DFT results

As3 O9 V1 (Cc) / r²SCAN+U / elastic shear modulus 34.1 GPa / Young's modulus 83.4 GPa / lateral contraction ratio ν 0.22 / theoretical density 3.91 g/cm^3 / hydrostatic bulk modulus 47.7 GPa / A_U 0.45
Cu1 F6 Sb1 (R3̄) / r²SCAN / enthalpy of formation -2.18 eV per atom
O1 Sc2 Se2 (C2/m) / DD-RSH-CAM with spin-orbit coupling / calculated bandgap difference (lowest direct − fundamental, DD-RSH-CAM) 0.58 eV
Ag1 Al3 La2 Pd4 (P4̄m2) / r²SCAN / imaginary part of the dielectric constant due to interband transitions at 3 eV 6.9 / imaginary part of the dielectric constant due to interband transitions at 5 eV 5.7
HfTiMn3Si (R3m) / r²SCAN / elastic shear modulus 104 GPa / Young's modulus 236 GPa
Br2 Fe2 I6 Ni1 (P3̄) / r²SCAN+U+rVV10 / saturation magnetization 0.23 T
Bi2 O8 Sc1 Y1 (P2) / r²SCAN / theoretical density 7.123 g/cm^3 / mean NN distance 2.092 angstrom / cell parameter a 5.094 angstrom / b lattice parameter 5.772 angstrom / unit cell dimension c 5.400 angstrom / cell angle beta (conventional cell) 93.43 degrees
Ag1 Sc1 Se2 (P2₁2₁2₁) / r²SCAN / orientationally averaged static dielectric constant ε(0) 21.2 / average polar optical phonon energy ħω_po 30 meV / average phonon energy ⟨ħω⟩ 16 meV
Cr1 Ge1 Rh1 Ru1 (F4̄3m) / r²SCAN / highest spin moment in any atom-centred sphere 2.95 μB
Bi1 Cu1 P2 Se6 (R3̄) / r²SCAN+SOC / spin-orbit-induced spin splitting in the valence band 0.00 meV / spin-splitting coefficient α_VB 0.00 eV Å / spin splitting Δ_CB 0.00 meV / conduction-band spin-splitting coefficient α 0.00 eV Å
Hf1 Si1 (P6₃/mmc) / GGA-PBEsol / bulk resistivity × MFP, c direction 35.00 10⁻¹⁶ Ω m² / total energy with respect to the Cmcm structure 766.3 meV/atom
Cu2 Ni1 O3 (C2/m) / r²SCAN+U / enthalpy of formation -0.88 eV per atom